## SiPN3 [P21], at 600 K
DFT (r2SCAN) results
lattice thermal conductivity (κ$_l$) along [100]: 43 W/(m K)
κ$_L$,b: 46 W/(m K)
lattice thermal conductivity along the c axis: 43 W/(m K)

## SrCaO2 [R-3m], at 300 K
DFT (r2SCAN) results
κ$_{ph}$: 8.5 W/(m K)
isotopically pure lattice thermal conductivity: 8.6 W/(m K)
lattice thermal conductivity at a crystallite size of 100 nm: 5.8 W/(m K)
phonon thermal diffusivity: 3.7 mm²/s
isochoric heat capacity per unit volume: 2.34 MJ/(m³ K)
heat-capacity-weighted mean anharmonic linewidth relative to frequency (%): 2.4

## NaErS2 [R-3m], at 600 K
DFT (r2SCAN) results
κ$_{ph}$: 2.0 W/(m K)
isotopically pure lattice thermal conductivity: 2.1 W/(m K)
lattice thermal conductivity at a crystallite size of 100 nm: 1.7 W/(m K)
phonon thermal diffusivity: 1.1 mm²/s
isochoric heat capacity per unit volume: 1.84 MJ/(m³ K)
heat-capacity-weighted mean anharmonic linewidth relative to frequency (%): 4.8

## rhombohedral AuInS$_2$ [R$\bar{3}$m], at 300 K
DFT (r2SCAN) results
lattice thermal conductivity (κ$_l$) along [100]: 7.0 W/(m K)
κ$_L$,b: 7.0 W/(m K)
lattice thermal conductivity along the c axis: 16 W/(m K)

## W3MoS8 [P-6m2], at 300 K
r2SCAN+rVV10 results
lattice thermal conductivity (κ$_l$) along [100]: 180 W/(m K)
κ$_L$,b: 180 W/(m K)
lattice thermal conductivity along the c axis: 1.4 W/(m K)

## monoclinic Li$_2$MgSiO$_4$ [P2$_1$/c], at 600 K
DFT (r2SCAN) results
lattice thermal conductivity (κ$_l$) along [100]: 5.5 W/(m K)
κ$_L$,b: 4.9 W/(m K)
lattice thermal conductivity along the c axis: 5.4 W/(m K)

## orthorhombic Mn$_2$O$_3$F [Amm2], at 600 K
r2SCAN+U results
lattice thermal conductivity (κ$_l$) along [100]: 18 W/(m K)
κ$_L$,b: 12 W/(m K)
lattice thermal conductivity along the c axis: 2.9 W/(m K)

## tetragonal Zn$_2$OS [I$\bar{4}$2d], at 300 K
DFT (r2SCAN) results
lattice thermal conductivity (κ$_l$) along [100]: 20 W/(m K)
κ$_L$,b: 20 W/(m K)
lattice thermal conductivity along the c axis: 22 W/(m K)

## orthorhombic SrRuO$_3$, at 600 K
DFT (r2SCAN) results
κ$_{ph}$: 2.4 W/(m K)
isotopically pure lattice thermal conductivity: 2.4 W/(m K)
lattice thermal conductivity at a crystallite size of 100 nm: 2.1 W/(m K)
phonon thermal diffusivity: 0.75 mm²/s
isochoric heat capacity per unit volume: 3.23 MJ/(m³ K)
heat-capacity-weighted mean anharmonic linewidth relative to frequency (%): 5.5

## SrTb2O4 [Pnma], at 300 K
DFT (r2SCAN) results
lattice thermal conductivity (κ$_l$) along [100]: 2.6 W/(m K)
κ$_L$,b: 6.8 W/(m K)
lattice thermal conductivity along the c axis: 2.6 W/(m K)

## BiCoSeO6 [P-31c], at 300 K
r2SCAN+U results
lattice thermal conductivity (κ$_l$) along [100]: 8.7 W/(m K)
κ$_L$,b: 8.7 W/(m K)
lattice thermal conductivity along the c axis: 5.8 W/(m K)

## Ta2FePtSn2 [I-42d], at 300 K
DFT (r2SCAN) results
lattice thermal conductivity (κ$_l$) along [100]: 11 W/(m K)
κ$_L$,b: 11 W/(m K)
lattice thermal conductivity along the c axis: 9.5 W/(m K)

## ZnB4O7 (zinc tetraborate) [Cmcm, no. 63], calculated at 600 K
DFT (r2SCAN) results
κ$_{ph}$: 11 W/(m K)
isotopically pure lattice thermal conductivity: 11 W/(m K)
lattice thermal conductivity at a crystallite size of 100 nm: 7.6 W/(m K)
phonon thermal diffusivity: 2.4 mm²/s
isochoric heat capacity per unit volume: 4.38 MJ/(m³ K)
heat-capacity-weighted mean anharmonic linewidth relative to frequency (%): 1.8

## trigonal GaSiAsS [P3m1], at 300 K
r2SCAN+rVV10 results
lattice thermal conductivity (κ$_l$) along [100]: 46 W/(m K)
κ$_L$,b: 46 W/(m K)
lattice thermal conductivity along the c axis: 2.6 W/(m K)

## tetragonal Ba$_2$SrFe$_2$O$_6$ [I4/mmm], at 300 K
r2SCAN+U results
lattice thermal conductivity (κ$_l$) along [100]: 6.4 W/(m K)
κ$_L$,b: 6.4 W/(m K)
lattice thermal conductivity along the c axis: 3.7 W/(m K)

## monoclinic BiAsO$_3$ [P2$_1$/c], at 300 K
r2SCAN+rVV10 results
κ$_{ph}$: 2.0 W/(m K)
isotopically pure lattice thermal conductivity: 2.0 W/(m K)
lattice thermal conductivity at a crystallite size of 100 nm: 1.6 W/(m K)
phonon thermal diffusivity: 0.91 mm²/s
isochoric heat capacity per unit volume: 2.22 MJ/(m³ K)
heat-capacity-weighted mean anharmonic linewidth relative to frequency (%): 3.0

## orthorhombic Ca$_3$In$_2$P$_4$ [Pnnm], at 600 K
DFT (r2SCAN) results
κ$_{ph}$: 0.93 W/(m K)
isotopically pure lattice thermal conductivity: 0.93 W/(m K)
lattice thermal conductivity at a crystallite size of 100 nm: 0.79 W/(m K)
phonon thermal diffusivity: 0.55 mm²/s
isochoric heat capacity per unit volume: 1.69 MJ/(m³ K)
heat-capacity-weighted mean anharmonic linewidth relative to frequency (%): 7.2

## Sr5As4 [Cmce], at 600 K
r2SCAN+rVV10 results
lattice thermal conductivity (κ$_l$) along [100]: 0.90 W/(m K)
κ$_L$,b: 0.92 W/(m K)
lattice thermal conductivity along the c axis: 1.0 W/(m K)

## inverse spinel CuFe$_2$O$_4$ [Imma], at 600 K
r2SCAN+U results
lattice thermal conductivity (κ$_l$) along [100]: 8.3 W/(m K)
κ$_L$,b: 8.8 W/(m K)
lattice thermal conductivity along the c axis: 5.3 W/(m K)

## monoclinic Cu$_2$ScO$_4$ [C2/c], at 600 K
DFT (r2SCAN) results
lattice thermal conductivity (κ$_l$) along [100]: 7.0 W/(m K)
κ$_L$,b: 5.6 W/(m K)
lattice thermal conductivity along the c axis: 7.0 W/(m K)

## zircon-type SmVO$_4$, at 600 K
DFT (r2SCAN) results
κ$_{ph}$: 4.4 W/(m K)
isotopically pure lattice thermal conductivity: 4.4 W/(m K)
lattice thermal conductivity at a crystallite size of 100 nm: 3.5 W/(m K)
phonon thermal diffusivity: 1.6 mm²/s
isochoric heat capacity per unit volume: 2.69 MJ/(m³ K)
heat-capacity-weighted mean anharmonic linewidth relative to frequency (%): 4.1

## triclinic Co$_2$GeO$_3$ [P$\bar{1}$], at 300 K
r2SCAN+U results
lattice thermal conductivity (κ$_l$) along [100]: 4.7 W/(m K)
κ$_L$,b: 3.7 W/(m K)
lattice thermal conductivity along the c axis: 5.4 W/(m K)

## tetragonal Zn$_2$MnO$_4$ [P4$_3$22], at 600 K
r2SCAN+U results
lattice thermal conductivity (κ$_l$) along [100]: 5.4 W/(m K)
κ$_L$,b: 5.4 W/(m K)
lattice thermal conductivity along the c axis: 6.1 W/(m K)

## monoclinic GeSiON$_2$ [P2$_1$], at 300 K
DFT (r2SCAN) results
κ$_{ph}$: 46 W/(m K)
isotopically pure lattice thermal conductivity: 48 W/(m K)
lattice thermal conductivity at a crystallite size of 100 nm: 16 W/(m K)
phonon thermal diffusivity: 24 mm²/s
isochoric heat capacity per unit volume: 1.96 MJ/(m³ K)
heat-capacity-weighted mean anharmonic linewidth relative to frequency (%): 0.56

## RbLi2Ga2(BO3)3 [P2/c, #13], calculated at 600 K
DFT (r2SCAN) results
lattice thermal conductivity along the c axis: 1.1 W/(m K)

## monoclinic Sr$_5$SeS$_4$ [C2/m], at 300 K
r2SCAN+rVV10 results
κ$_{ph}$: 7.7 W/(m K)
isotopically pure lattice thermal conductivity: 7.8 W/(m K)
lattice thermal conductivity at a crystallite size of 100 nm: 4.5 W/(m K)
phonon thermal diffusivity: 5.5 mm²/s
isochoric heat capacity per unit volume: 1.41 MJ/(m³ K)
heat-capacity-weighted mean anharmonic linewidth relative to frequency (%): 1.0

## monoclinic Gd$_2$Si$_2$O$_7$ [P2$_1$/c], at 600 K
DFT (r2SCAN) results
lattice thermal conductivity (κ$_l$) along [100]: 1.6 W/(m K)
κ$_L$,b: 1.9 W/(m K)
lattice thermal conductivity along the c axis: 1.8 W/(m K)

## Cs8Ta6O19 [I4/m], at 600 K
DFT (r2SCAN) results
lattice thermal conductivity (κ$_l$) along [100]: 0.39 W/(m K)
κ$_L$,b: 0.39 W/(m K)
lattice thermal conductivity along the c axis: 0.43 W/(m K)

## monoclinic Mg$_6$Se$_5$S [C2/m], at 300 K
DFT (r2SCAN) results
κ$_{ph}$: 4.8 W/(m K)
isotopically pure lattice thermal conductivity: 4.9 W/(m K)
lattice thermal conductivity at a crystallite size of 100 nm: 2.9 W/(m K)
phonon thermal diffusivity: 2.5 mm²/s
isochoric heat capacity per unit volume: 1.94 MJ/(m³ K)
heat-capacity-weighted mean anharmonic linewidth relative to frequency (%): 3.2

## Mg2CdZnS4 [I-42m], at 300 K
DFT (r2SCAN) results
κ$_{ph}$: 10 W/(m K)
isotopically pure lattice thermal conductivity: 10 W/(m K)
lattice thermal conductivity at a crystallite size of 100 nm: 4.6 W/(m K)
phonon thermal diffusivity: 6.1 mm²/s
isochoric heat capacity per unit volume: 1.65 MJ/(m³ K)
heat-capacity-weighted mean anharmonic linewidth relative to frequency (%): 1.2

## hexagonal Ce$_3$CdAlS$_7$ [P6$_3$], at 300 K
DFT (r2SCAN) results
lattice thermal conductivity (κ$_l$) along [100]: 1.2 W/(m K)
κ$_L$,b: 1.2 W/(m K)
lattice thermal conductivity along the c axis: 1.6 W/(m K)

## BaLu2O4 [Pnma], at 600 K
DFT (r2SCAN) results
κ$_{ph}$: 3.5 W/(m K)
isotopically pure lattice thermal conductivity: 3.5 W/(m K)
lattice thermal conductivity at a crystallite size of 100 nm: 2.8 W/(m K)
phonon thermal diffusivity: 1.3 mm²/s
isochoric heat capacity per unit volume: 2.67 MJ/(m³ K)
heat-capacity-weighted mean anharmonic linewidth relative to frequency (%): 4.7